Simulation summary

Calculations on SrLaPt2Zn2 in P-3m1 with HSE06 hybrid DFT yield a wavenumber of the lowest-lying optical phonon at the Brillouin zone centre (negative if imaginary) of 54.07 cm⁻¹.
With HSE06 hybrid DFT, we obtain for Mo2Cr3Fe in R-3m (+3% uniaxial strain along [11-20]) a wavenumber of the lowest-lying optical phonon at the Brillouin zone centre (negative if imaginary) of 108.0 cm⁻¹.
With GGA-PBEsol, we obtain for scandium arsenate in Cmmm a wavenumber of the lowest-lying optical phonon at the Brillouin zone centre (negative if imaginary) of 114.2 cm⁻¹.
Calculations on Ca2N2H in C2/c (on the lattice of Ba2N2H) with PET-OMat-S (machine-learned potential) yield a wavenumber of the lowest-lying optical phonon at the Brillouin zone centre (negative if imaginary) of -80.99 cm⁻¹.
Calculations on Sr4ZrPb3O12 in P-1 (+1.6% biaxial strain in the (010) plane, other dimensions held) with GGA-PBEsol yield a wavenumber of the lowest-lying optical phonon at the Brillouin zone centre (negative if imaginary) of 63.93 cm⁻¹.
Calculations on Ga3P2Sb in Cm with PET-OMAD-S (machine-learned potential) yield a wavenumber of the lowest-lying optical phonon at the Brillouin zone centre (negative if imaginary) of 48.22 cm⁻¹.
Calculations on Ta3Cu in P4/mmm with HSE06 hybrid DFT yield a wavenumber of the lowest-lying optical phonon at the Brillouin zone centre (negative if imaginary) of 111.7 cm⁻¹.
Calculations on Ca2FeCo3Si2P2 in C2 (+1.2% biaxial strain in the (001) plane) with r2SCAN meta-GGA yield a wavenumber of the lowest-lying optical phonon at the Brillouin zone centre (negative if imaginary) of 168.7 cm⁻¹.
With PET-OMat-S (machine-learned potential), we obtain for MgHgSe2 in I-42d (+1% uniaxial strain along [001]) a wavenumber of the lowest-lying optical phonon at the Brillouin zone centre (negative if imaginary) of 29.99 cm⁻¹.
Calculations on InAlSb2 in R3m (-0.8% uniaxial strain along [11-20]) with r2SCAN meta-GGA yield a wavenumber of the lowest-lying optical phonon at the Brillouin zone centre (negative if imaginary) of 30.74 cm⁻¹.
With PET-MAD-S 1.6 (machine-learned potential), we obtain for La4Pd2Zn2BC in I4/mmm (-2.4% uniaxial strain along [100]) a wavenumber of the lowest-lying optical phonon at the Brillouin zone centre (negative if imaginary) of 20.55 cm⁻¹.
With GGA-PBEsol, we obtain for Ga2Al3P3As2 in R3m a wavenumber of the lowest-lying optical phonon at the Brillouin zone centre (negative if imaginary) of 49.19 cm⁻¹, an ε_∞ (isotropic average) of 9.913 and a polarization-averaged long-wavelength refractive index of 3.148.
Calculations on BaCdIn3 in I-4m2 (+1% uniaxial strain along [100]) with PET-MAD-S 1.6 (machine-learned potential) yield a wavenumber of the lowest-lying optical phonon at the Brillouin zone centre (negative if imaginary) of 28.83 cm⁻¹.
With GGA-PBEsol, we obtain for wolframite-type scandium tantalate in P2/c (+2% uniaxial strain along [100]) a wavenumber of the lowest-lying optical phonon at the Brillouin zone centre (negative if imaginary) of 111.3 cm⁻¹, an ε_∞ (isotropic average) of 5.114 and a polarization-averaged long-wavelength refractive index of 2.261.
Calculations on V3N in P6322 with r2SCAN meta-GGA yield a wavenumber of the lowest-lying optical phonon at the Brillouin zone centre (negative if imaginary) of 69.87 cm⁻¹.
With r²SCAN+D3(BJ), we obtain for In2Sb2S3Se3 in R3m (+2% biaxial strain in the (0001) plane) a wavenumber of the lowest-lying optical phonon at the Brillouin zone centre (negative if imaginary) of 18.00 cm⁻¹.
With MACE-MPA-0 (machine-learned potential), we obtain for VRhSb in F-43m (at 7.5 GPa) a wavenumber of the lowest-lying optical phonon at the Brillouin zone centre (negative if imaginary) of 165.0 cm⁻¹.
Calculations on Ag7Ni2 in Fmmm with PET-OMat-S (machine-learned potential) yield a wavenumber of the lowest-lying optical phonon at the Brillouin zone centre (negative if imaginary) of 71.04 cm⁻¹.
With PET-MAD-S 1.6 (machine-learned potential), we obtain for AgCu2SbS4 in I-42m a wavenumber of the lowest-lying optical phonon at the Brillouin zone centre (negative if imaginary) of 45.52 cm⁻¹.
Calculations on TiNiPd2 in P4/mmm with GGA-PBEsol yield a wavenumber of the lowest-lying optical phonon at the Brillouin zone centre (negative if imaginary) of 134.3 cm⁻¹.
Calculations on SrPdZnGa2 in I-4m2 with PET-OMAD-S (machine-learned potential) yield a wavenumber of the lowest-lying optical phonon at the Brillouin zone centre (negative if imaginary) of 52.29 cm⁻¹.
Calculations on CdZn2In2O6 in R3m (at 5 GPa) with MACE-MPA-0 (machine-learned potential) yield a wavenumber of the lowest-lying optical phonon at the Brillouin zone centre (negative if imaginary) of 41.67 cm⁻¹.
With r2SCAN meta-GGA, we obtain for Sr3GeO5 in P-43m a wavenumber of the lowest-lying optical phonon at the Brillouin zone centre (negative if imaginary) of 93.61 cm⁻¹.
Calculations on Cd3Zn2Se3STe in Cm with r2SCAN meta-GGA yield a wavenumber of the lowest-lying optical phonon at the Brillouin zone centre (negative if imaginary) of 32.82 cm⁻¹.
With GGA-PBEsol, we obtain for CaGeO3 in R-3 a wavenumber of the lowest-lying optical phonon at the Brillouin zone centre (negative if imaginary) of 185.7 cm⁻¹, an ε_∞ (isotropic average) of 3.856, a polarization-averaged long-wavelength refractive index of 1.964 and a refractive index difference n_e − n_o of -0.078.
With GGA-PBEsol, we obtain for RuPtZnAl in F-43m a wavenumber of the lowest-lying optical phonon at the Brillouin zone centre (negative if imaginary) of 170.7 cm⁻¹, an electron-phonon mass enhancement parameter λ of 0.115 and an electron mean free path at 300 K of 30.69 nm.
Calculations on AlPd2Cu in Fm-3m with r2SCAN meta-GGA yield a wavenumber of the lowest-lying optical phonon at the Brillouin zone centre (negative if imaginary) of 149.5 cm⁻¹.
Calculations on ScPdCuSn in F-43m with GGA-PBEsol yield a wavenumber of the lowest-lying optical phonon at the Brillouin zone centre (negative if imaginary) of 99.50 cm⁻¹.
With r2SCAN meta-GGA, we obtain for InGa3As2Sb2 in Amm2 a wavenumber of the lowest-lying optical phonon at the Brillouin zone centre (negative if imaginary) of 44.41 cm⁻¹, a Tr(κ_L)/3 at 300 K of 14.36 W/mK and a directionally averaged lattice thermal conductivity at 300 K without isotope scattering of 14.51 W/mK.
Calculations on MgZrPd2 in Fm-3m with HSE06 hybrid DFT yield a wavenumber of the lowest-lying optical phonon at the Brillouin zone centre (negative if imaginary) of 84.49 cm⁻¹.
Calculations on Cu2HgGeSSe3 in Cm with PET-MAD-S 1.6 (machine-learned potential) yield a wavenumber of the lowest-lying optical phonon at the Brillouin zone centre (negative if imaginary) of 39.21 cm⁻¹.
Calculations on ZnYScAl in F-43m with SevenNet-0 (machine-learned potential) yield a wavenumber of the lowest-lying optical phonon at the Brillouin zone centre (negative if imaginary) of 99.05 cm⁻¹.